* Hf₄Pd (#139): r²SCAN (remark: metallic, and in good metals electrons carry most of the heat) B/G 2.43, longitudinal wave speed c_L 3.71 km s⁻¹, shear-wave speed c_s 1.91 km s⁻¹, v_m 2.14 km s⁻¹, Debye temperature 232 K, minimal lattice thermal conductivity (k_min) 0.56 W m-1 K-1
* Bi₄O₁₁V₂ (#14): r²SCAN B/G 1.36, longitudinal wave speed c_L 3.61 km s⁻¹, shear-wave speed c_s 2.20 km s⁻¹, v_m 2.43 km s⁻¹, Debye temperature 297 K, minimal lattice thermal conductivity (k_min) 0.75 W m-1 K-1
* GaGe₃Ni₄ (#8): r²SCAN (remark: metallic, and in good metals electrons carry most of the heat) B/G 2.21, longitudinal wave speed c_L 5.48 km s⁻¹, shear-wave speed c_s 2.91 km s⁻¹, v_m 3.25 km s⁻¹, Debye temperature 410 K, minimal lattice thermal conductivity (k_min) 1.1 W m-1 K-1
* Ca₃Ga₃Zn (#12): r²SCAN (remark: metallic, and in good metals electrons carry most of the heat) B/G 1.59, longitudinal wave speed c_L 4.66 km s⁻¹, shear-wave speed c_s 2.73 km s⁻¹, v_m 3.02 km s⁻¹, Debye temperature 313 K, minimal lattice thermal conductivity (k_min) 0.68 W m-1 K-1
* B₁₀Ca₂Ni (#55): r²SCAN (remark: metallic, and in good metals electrons carry most of the heat) B/G 1.33, longitudinal wave speed c_L 10.2 km s⁻¹, shear-wave speed c_s 6.28 km s⁻¹, v_m 6.93 km s⁻¹, Debye temperature 958 K, minimal lattice thermal conductivity (k_min) 2.7 W m-1 K-1
* Ge₂LaSn (#123): r²SCAN (remark: metallic, and in good metals electrons carry most of the heat) B/G 1.90, longitudinal wave speed c_L 4.03 km s⁻¹, shear-wave speed c_s 2.24 km s⁻¹, v_m 2.50 km s⁻¹, Debye temperature 259 K, minimal lattice thermal conductivity (k_min) 0.57 W m-1 K-1
* Ba₂FeO₆U (#225): r2SCAN+U B/G 2.00, longitudinal wave speed c_L 5.70 km s⁻¹, shear-wave speed c_s 3.12 km s⁻¹, v_m 3.48 km s⁻¹, Debye temperature 423 K, minimal lattice thermal conductivity (k_min) 1.1 W m-1 K-1
* InLa₄ (#14): r²SCAN (remark: metallic, and in good metals electrons carry most of the heat) B/G 3.96, longitudinal wave speed c_L 2.60 km s⁻¹, shear-wave speed c_s 1.13 km s⁻¹, v_m 1.28 km s⁻¹, Debye temperature 118 K, minimal lattice thermal conductivity (k_min) 0.26 W m-1 K-1
* Y3MgAgAu2In2 (Amm2): r²SCAN (remark: metallic, and in good metals electrons carry most of the heat) B/G 2.14, longitudinal wave speed c_L 4.03 km s⁻¹, shear-wave speed c_s 2.16 km s⁻¹, v_m 2.41 km s⁻¹, Debye temperature 253 K, minimal lattice thermal conductivity (k_min) 0.58 W m-1 K-1
* BaIrO₃ (#186): r²SCAN B/G 4.82, longitudinal wave speed c_L 3.20 km s⁻¹, shear-wave speed c_s 1.29 km s⁻¹, v_m 1.46 km s⁻¹, Debye temperature 178 K, minimal lattice thermal conductivity (k_min) 0.54 W m-1 K-1; vs measured: BaIrO3 (3C): Debye temperature 335 K (calorimetric, low-temperature specific heat)
* C₂₂H₂₈K₂O₁₄ (#2): r2SCAN+rVV10 B/G 2.48, longitudinal wave speed c_L 4.60 km s⁻¹, shear-wave speed c_s 2.35 km s⁻¹, v_m 2.64 km s⁻¹, Debye temperature 372 K, minimal lattice thermal conductivity (k_min) 1.2 W m-1 K-1
* Cs₂P₂S₆ (#71): r2SCAN+rVV10 B/G 1.78, longitudinal wave speed c_L 2.68 km s⁻¹, shear-wave speed c_s 1.52 km s⁻¹, v_m 1.69 km s⁻¹, Debye temperature 163 K, minimal lattice thermal conductivity (k_min) 0.33 W m-1 K-1
* La₄Se₂SiTe (#10): r2SCAN+rVV10 (remark: metallic, and in good metals electrons carry most of the heat) B/G 1.83, longitudinal wave speed c_L 4.37 km s⁻¹, shear-wave speed c_s 2.45 km s⁻¹, v_m 2.73 km s⁻¹, Debye temperature 261 K, minimal lattice thermal conductivity (k_min) 0.53 W m-1 K-1
* O₉V₂Zn₄ (#4): r²SCAN B/G 3.06, longitudinal wave speed c_L 5.85 km s⁻¹, shear-wave speed c_s 2.79 km s⁻¹, v_m 3.14 km s⁻¹, Debye temperature 408 K, minimal lattice thermal conductivity (k_min) 1.2 W m-1 K-1
* Ba2GeSi (Amm2): r²SCAN (remark: metallic, and in good metals electrons carry most of the heat) B/G 1.64, longitudinal wave speed c_L 3.56 km s⁻¹, shear-wave speed c_s 2.07 km s⁻¹, v_m 2.29 km s⁻¹, Debye temperature 214 K, minimal lattice thermal conductivity (k_min) 0.42 W m-1 K-1
* MgNb₂Ru₃ (#123): r²SCAN (remark: metallic, and in good metals electrons carry most of the heat) B/G 1.84, longitudinal wave speed c_L 5.83 km s⁻¹, shear-wave speed c_s 3.28 km s⁻¹, v_m 3.65 km s⁻¹, Debye temperature 434 K, minimal lattice thermal conductivity (k_min) 1.1 W m-1 K-1